Calculations on Y3Ni2Si2 (space group No. 71) with r2SCAN yield a plasma energy ħω_p of 2.85 eV, an rms electron group velocity at E_F of 3.31 ×10⁵ m/s, a resistivity–mean free path product (ρλ) of 21.1 ×10⁻¹⁶ Ω m², an ω_p,min of 2.15 eV, a maximum plasma frequency of 3.74 eV and a ρλ along the most favorable axis of 13.0 ×10⁻¹⁶ Ω m².
Calculations on Sc2MgAu4Sn (space group No. 166) with r2SCAN yield a plasma energy ħω_p of 4.25 eV, an rms electron group velocity at E_F of 5.37 ×10⁵ m/s, a resistivity–mean free path product (ρλ) of 15.6 ×10⁻¹⁶ Ω m², an ω_p,min of 4.22 eV, a maximum plasma frequency of 4.32 eV and a ρλ along the most favorable axis of 14.7 ×10⁻¹⁶ Ω m².
With r2SCAN, we obtain for Y3Pt4In7 (space group No. 12) a plasma energy ħω_p of 3.55 eV, an rms electron group velocity at E_F of 5.50 ×10⁵ m/s, a resistivity–mean free path product (ρλ) of 22.6 ×10⁻¹⁶ Ω m², an ω_p,min of 2.53 eV, a maximum plasma frequency of 4.87 eV and a ρλ along the most favorable axis of 12.1 ×10⁻¹⁶ Ω m².
Calculations on Ag3GeF6 (space group No. 58) with r2SCAN yield a plasma energy ħω_p of 2.19 eV, an rms electron group velocity at E_F of 3.51 ×10⁵ m/s, a resistivity–mean free path product (ρλ) of 39.6 ×10⁻¹⁶ Ω m², an ω_p,min of 1.80 eV, a maximum plasma frequency of 2.75 eV and a ρλ along the most favorable axis of 29.2 ×10⁻¹⁶ Ω m².
Calculations on Mn4CoRu (space group No. 65) with r2SCAN yield a plasma energy ħω_p of 3.95 eV, an rms electron group velocity at E_F of 3.89 ×10⁵ m/s, a resistivity–mean free path product (ρλ) of 13.1 ×10⁻¹⁶ Ω m², an ω_p,min of 2.85 eV, a maximum plasma frequency of 4.71 eV and a ρλ along the most favorable axis of 9.77 ×10⁻¹⁶ Ω m².
With r2SCAN+rVV10, we obtain for Cr2TaS6 (space group No. 12) a plasma energy ħω_p of 1.61 eV, an rms electron group velocity at E_F of 2.52 ×10⁵ m/s, a resistivity–mean free path product (ρλ) of 50.1 ×10⁻¹⁶ Ω m², an ω_p,min of 0.46 eV, a maximum plasma frequency of 2.55 eV and a ρλ along the most favorable axis of 20.7 ×10⁻¹⁶ Ω m².
With r2SCAN, we obtain for Mg3Pd6Al (space group No. 11) a plasma energy ħω_p of 4.61 eV, an rms electron group velocity at E_F of 6.26 ×10⁵ m/s, a resistivity–mean free path product (ρλ) of 15.4 ×10⁻¹⁶ Ω m², an ω_p,min of 3.51 eV, a maximum plasma frequency of 5.47 eV and a ρλ along the most favorable axis of 11.1 ×10⁻¹⁶ Ω m².
Calculations on Ba3Ga2Al2 (space group No. 71) with r2SCAN yield a plasma energy ħω_p of 2.09 eV, an rms electron group velocity at E_F of 2.66 ×10⁵ m/s, a resistivity–mean free path product (ρλ) of 32.3 ×10⁻¹⁶ Ω m², an ω_p,min of 0.88 eV, a maximum plasma frequency of 2.98 eV and a ρλ along the most favorable axis of 15.3 ×10⁻¹⁶ Ω m².